{"formula": "Ta2HfSi3C6", "sg": "P3m1", "xc": "HSE12s", "volume of the unit cell [Å³]": 149.1, "number of atoms in the cell": 12}
{"formula": "breithauptite (nickel antimonide)", "sg": "P63/mmc, #194", "xc": "DFT (LDA)", "volume of the unit cell (Z = 2) [Å³]": 66.49}
{"formula": "barium cobalt sulfide Ba2CoS3", "sg": "Pnma, #62", "xc": "DFT (r2SCAN)", "volume of the unit cell [Å³]": 635.0, "number of formula units Z": 4}
{"formula": "thortveitite (scandium disilicate)", "sg": "C2/m, #12", "xc": "MACE-MPA-0 (machine-learned potential)", "volume of the unit cell (22 atoms) [Å³]": 261.1}
{"formula": "Sr2CuO2F2", "sg": "I4/mmm", "xc": "DFT (r2SCAN)", "volume of the unit cell (Z = 2) [Å³]": 197.5}
{"formula": "cadmium tin oxide CdSn2O5", "sg": "Cmcm, #63", "xc": "DFT (PBEsol)", "volume of the unit cell (32 atoms) [Å³]": 452.1, "volume per atom [Å³]": 14.13}
{"formula": "Ag8PbMg16CdGa6S32", "sg": "P-42m, #111", "xc": "r2SCANh", "volume of the unit cell [Å³]": 1441, "number of formula units Z": 1}
{"formula": "Ti2SnSi3C6", "sg": "P1, #1", "xc": "DFT (r2SCAN)", "volume of the unit cell [Å³]": 148.1, "number of formula units Z": 1, "volume per atom [Å³]": 12.34}
{"formula": "potassium tantalum oxide KTaO2", "sg": "P-6m2, #187", "xc": "r2SCAN+rVV10", "volume of the unit cell (Z = 1) [Å³]": 49.52, "volume per atom [Å³]": 12.38}
{"formula": "PmTmMg2 intermetallic", "sg": "Fm-3m, #225", "xc": "DFT (r2SCAN)", "volume of the unit cell [Å³]": 441.6, "number of atoms in the cell": 16}
{"formula": "CdZnSn intermetallic", "sg": "P63mc, #186", "xc": "PET-MAD-S 1.6 (machine-learned potential)", "volume of the unit cell [Å³]": 133.9, "number of formula units Z": 2}
{"formula": "Sr2IrP", "sg": "P21/m", "xc": "r2SCAN+rVV10", "volume of the unit cell [Å³]": 207.1, "number of atoms in the cell": 8}